First-principles data

Task: estimate the DFT (r2SCAN) result for Hf2Co2Ir2ZnIn (P-4m2).
Answer: d ln M/d ln V 1.40 and modulus of hydrostatic compression 182 GPa

Q: What does r2SCAN shifted to the HSE06 gap give for lanthanum hafnate (No. 4)?
A: The RI (λ = 589 nm, ⊥ ab plane) is 2.03, the refractive index along the a axis at 589 nm is 2.05 and the b-axis refractive index at 589 nm is 2.08.

Task: estimate the DFT-PBEsol result for the calcium nickel oxide Ca2Ni2O5 (No. 123).
Answer: E_form -1.77 eV per atom

Task: estimate the DFT (r2SCAN) result for the gadolinium copper oxide GdCuO3 (No. 62) (temp. 600 K).
Answer: median phonon group velocity (heat-carrying modes, minimum-κ direction) 1.8 km s⁻¹ and median lifetime of phonons carrying heat along the worst-conducting direction 9.2 ps

Q: What does r2SCAN+rVV10 give for a LiZn(111)/AlGa3N4(010) [wurtzite (11-20)] junction?
A: The minimum atom–atom distance between film and substrate is 1.82 Å and the interface dipole potential step ΔV is -1.61 eV.

Task: estimate the DFT (r2SCAN) result for the (110) surface of wurtzite-derived Zn3MoN4 (terminated by Zn over N and Zn, from the bulk band edges).
Answer: valence band maximum below the vacuum level 5.57 eV

Q: What does DFT (r2SCAN) give for the strontium iridium germanide Sr2Ir3Ge (No. 166)?
A: The DOS at E_F is 0.53 per eV per atom.

Q: What does DFT (r2SCAN) give for silver hexafluoroantimonate (No. 206)?
A: The mean Bader basin volume V_Bader of Ag is 20.5 Å^3, the mean Bader basin volume V_Bader of Sb is 8.2 Å^3 and the mean Bader basin volume V_Bader of F is 14.3 Å^3.

Q: What does DFT (r2SCAN) give for the strontium palladium zinc germanide SrPdZn2Ge (No. 44)?
A: The ε_2^inter(3 eV) is 8.1 and the ε_2^inter(5 eV) is 6.3.

Q: What does DFT (r2SCAN) give for Sc3RuGa2AlGe2 (No. 38)?
A: The Sc 3d projected DOS at the Fermi level (states/eV per Sc atom) is 0.42, the Ru 4d projected DOS at the Fermi level (states/eV per Ru atom) is 0.21, the Ga 4s projected DOS at the Fermi level (states/eV per Ga atom) is 0.016, the Ga 4p projected DOS at the Fermi level (states/eV per Ga atom) is 0.11, the Al 3p projected DOS at the Fermi level (states/eV per Al atom) is 0.095 and the Ge 4s projected DOS at the Fermi level (states/eV per Ge atom) is 0.004.

Task: estimate the DFT (r2SCAN) result for NiCoPd2Te6 (R3).
Answer: DOS at E_F 0.55 per eV per atom

Task: estimate the r2SCAN+rVV10 result for a Nb(100)/Pd2Ge(10-11) junction.
Answer: W_sep 3.92 J/m2, minimum atom–atom distance between film and substrate 2.62 Å and contact potential difference (CPD) -0.984 eV

Q: What does hybrid DFT (HSE06) give for the silver indium fluoride Ag3InF6 (No. 14)?
A: The calculated minimum direct energy gap is 2.73 eV and the calculated energy gap including spin-orbit interaction is 2.65 eV.

Q: What does DFT (r2SCAN) give for the Ta-Fe-Al compound TaFe9Al2 (No. 123)?
A: The d ln M/d ln V is 0.85 and the modulus of hydrostatic compression is 173 GPa.

Task: estimate the DFT (r2SCAN) result for the strontium uranium oxide Sr2UO5 (No. 14).
Answer: bandgap (r2SCAN, SOC not included) 2.43 eV

Task: estimate the DFT (r2SCAN) result for Ni2GaSeS2 (No. 1).
Answer: electron effective mass at 6° from [01−1] 1.4 m_e, electron effective mass at 17° from [1−10] 5.4 m_e and electron effective mass at 8° from [101] 7.2 m_e

Task: estimate the hybrid DFT (HSE06) result for Li4Zn2GeSi (No. 187).
Answer: calculated band gap E_g 0.00 eV

Task: estimate the r2SCAN+rVV10 result for Cs2SnIBr5 (No. 107).
Answer: electric field gradient V_zz at I 58.0 ×10²¹ V/m², EFG asymmetry parameter η at the I site 0.00, unsigned quadrupole coupling constant (QCC) of I 965 MHz and highest-frequency I NQR line 289 MHz

Q: What does DFT (r2SCAN) give for the (111) surface of Cu3Zn (Pm-3m)?
A: The surface energy is 1.42 J/m2.

Task: estimate the DFT (r2SCAN) result for the lutetium technetium oxide Lu5Tc2O12 (No. 12).
Answer: average Bader charge of Lu 2.22 e, average Bader charge of Tc 2.12 e and average Bader charge of O -1.28 e

Q: What does hybrid DFT (HSE06) give for a Sr atom occupying an Ag lattice site in silver zinc indium telluride AgZnInTe3 (No. 8)?
A: The transition level ε(+/0) measured from the VBM is 1.01 eV and the transition level ε(+/0) measured down from the CBM is 0.01 eV.

Task: estimate the PBEsol+D3 result for lonsdaleite (carbon) (remark: doubtful: it includes the strain energy of another functional's geometry).
Answer: relative total energy (C2/m phase taken as zero) -205.5 meV per atom

Q: What does r2SCAN+U give for the cesium chromium fluoride CsCrF4 (No. 189)?
A: The G-modulus is 21.7 GPa, the Young's modulus is 54.2 GPa, the Poisson's ratio (μ) is 0.25, the theoretical density is 4.19 g/cm3, the modulus of hydrostatic compression is 32.1 GPa and the A^U is 1.6.

Q: What does r2SCAN and r2SCAN+rVV10 give for In2SiTe (No. 122) (remark: signs depend on the cell's orientation)?
A: The electronic part of the linear electro-optic coefficient r63 is 5.49 pm/V and the electronic part of the linear electro-optic coefficient r41 is 5.53 pm/V.